Simulation summary

We ran DFT-r2SCAN on orthorhombic LiV2O5 (Pmn21) (remark: other calculations of this phase find no net moment) and found that its net magnetic moment per formula unit is 1.00 μB.

We ran DFT-PBEsol on hexagonal Hf4SnC3 (P63/mmc) and found that its total magnetic moment per formula unit is 0.00 μB.

We ran BLYP on C14 ScMn2 (P63/mmc) (remark: in its own antiferromagnetic order) and found that its net magnetic moment per formula unit is 0.00 μB.

We ran DFT-r2SCAN on skutterudite RhAs3 and found that its net magnetic moment is 0.00 μB/formula unit.

When orthorhombic Co2Cu3Al3 (Pmmm) is calculated with DFT-PBEsol (remark: another spin order may be lower), the magnetic moment per formula unit is 0.62 μB.

When monoclinic Na2CrMoO4 (P2/m) is calculated with r²SCAN+U, the total magnetic moment is 0.00 μB per formula unit.

We ran DFT-PBEsol on HfTiMoS6 (R3) (remark: another spin order may be lower) and found that its magnetic moment per formula unit is 1.54 μB.

When tetragonal Fe13CoIr2 (P4/mmm) is calculated with optB86b-vdW+SOC (remark: another spin order may be lower), the magnetic moment is 34.54 μB/formula unit.

We ran rev-vdW-DF2 on monoclinic SrCaNd2Ga2O8 (P21) (remark: 4f moments left out) and found that its magnetic moment per formula unit is 0.00 μB.

When rhombohedral Ti4GaC3Te (R3m) is calculated with DFT-r2SCAN, the net moment is 0.00 μB per formula unit.

We ran DFT-PBE on tetragonal GdScGe (I4/mmm) and found that its total magnetic moment per formula unit is 7.9 μB.

We ran DFT-r2SCAN on tetragonal Ca4GdSe5 (I4/m) and found that its net magnetic moment is 0.00 μB/formula unit.

When rhombohedral Li10Mn3F16 (R-3m) is calculated with PBE+U (remark: another spin order may be lower), the net moment is 4.99 μB per formula unit.

We ran r²SCAN+rVV10 on monoclinic TiNb3C2 (Pm) and found that its net moment is 0.00 μB per formula unit.

We ran DFT-r2SCAN on PrMgAu2 (P63/mmc) (remark: 4f moments left out) and found that its magnetic moment per formula unit is 0.00 μB.

We ran rev-vdW-DF2 on hexagonal V2MoSe4Te2 (P-6m2) (remark: another spin order may be lower) and found that its magnetic moment is 1.71 μB/formula unit.